[r2SCAN] In3Ga2AsSb4 (R3m), biaxial ε∥ = -0.5%, (0001) plane: theoretical bandgap = 0.00 eV